Calculated properties

r2SCAN+rVV10 gives Tl2PuCl6 (#12) a sizes of spin moments (with spin-orbit coupling, Pu) of 3.66 μB and a net spin moment (with spin-orbit coupling) of 3.85 μB per formula unit.